With DD-RSH-CAM, we obtain for Mg1 Se2 Zn1 (No. 115) (under biaxial strain of +0.75% in the (001) plane) a calculated minimum direct energy gap of 3.362 eV.
With r2SCAN, we obtain for Ge1 Si2 (No. 141) (under biaxial strain of +1.6% in the (001) plane) a length of lattice vector a of 3.959 angstrom, a lattice parameter c of 16.32 angstrom, a ρ of 3.345 g/cm³, a mean nearest-neighbour distance of 2.389 angstrom, a shortest bond length from Si to its first coordination sphere of 2.377 angstrom and a longest Si bond length in the first coordination shell of 2.414 angstrom.
With HSE06 + spin-orbit coupling, we obtain for p-type transport in C$_{10}$H$_{16}$Li$_4$N$_2$O$_{10}$ (No. 2) (remark: The holes are so heavy that they may hop rather than move in bands, which the calculation assumes) a maximum power factor divided by relaxation time at room temperature of 3.5 ×10¹⁰ W/(m K² s), a maximum power factor divided by relaxation time at 600 K of 3.5 ×10¹⁰ W/(m K² s) and a maximum power factor divided by relaxation time at 900 K of 3.5 ×10¹⁰ W/(m K² s).
With r²SCAN + spin-orbit coupling, we obtain for p-type transport in wurtzite BAs (No. 186) a maximum power factor divided by relaxation time at room temperature of 3.8 ×10¹⁰ W/(m K² s), a maximum power factor divided by relaxation time at 600 K of 13 ×10¹⁰ W/(m K² s) and a maximum power factor divided by relaxation time at 900 K of 26 ×10¹⁰ W/(m K² s).
With r2SCAN, we obtain for Gd6Al2GeS14 (P3) a calculated bandgap energy of 2.38 eV.
With r²SCAN with HSE06 band edges, we obtain for a N dopant on a S site in Ag2 Cd1 S2 Se2 Si1 (No. 5) (in the growth limit that most favours this defect) a formation energy at the VBM for charge state +1 of 3.54 eV, a formation energy at the VBM for charge state 0 of 2.85 eV and a formation energy at the VBM for charge state -1 of 3.53 eV.
With r2SCAN, we obtain for Mg8Cu2Zn (Immm) an unsigned quadrupole coupling constant (QCC) of Zn of 6.35 MHz and a highest ν$_{NQR}$(Zn) of 1.73 MHz.
Calculations on an O dopant on a F site in Ba1 F4 Zn1 (No. 36) (site at 0 0.47 0.36, multiplicity 4, Wyckoff letter a) with r²SCAN with HSE06 band edges yield an emission FWHM at room temperature for electron capture in charge state 0 of 0.75 eV.
Calculations on Al1 In1 Se2 Te2 Zn1 (No. 1) with r²SCAN+rVV10 and r²SCAN (remark: signs depend on the cell's orientation) yield a piezoelectric stress coefficient e$_{31}$ of 0.00 C/m², a piezoelectric stress coefficient e$_{32}$ of -0.01 C/m², a piezoelectric stress coefficient e$_{33}$ of 0.00 C/m², a piezoelectric stress coefficient e$_{34}$ of 0.01 C/m², a piezoelectric stress coefficient e$_{35}$ of 0.01 C/m² and a piezoelectric stress coefficient e$_{36}$ of -0.13 C/m².
With the study of adsorption in HSE06+D4 (starting from r²SCAN's structures), we obtain for the (31-1) surface of W5ReSi12 (P2/m) a hydrogen adsorption energy E$_{ads}$ at the HSE06-D4 level of -0.71 eV, a chlorine adsorption energy E$_{ads}$ at the HSE06-D4 level of -1.61 eV and a difference in adsorption energies ΔE$_{ads}$(H) − ΔE$_{ads}$(Cl) from D4-corrected HSE06 of 0.90 eV.
Calculations on linnaeite (Co$_3$S$_4$) (T = 300 K) with r2SCAN yield a cubic anharmonic force as a percentage of the harmonic force at classical thermal displacements of 15, a percent of heat-carrying phonon scattering due to four-phonon processes of 4 and a coherence contribution to lattice thermal conductivity in percent of 1.
With PBEsol, we obtain for Ir1 Pt3 Si2 (No. 115) a Debye temperature derived from elastic moduli of 337.1 K.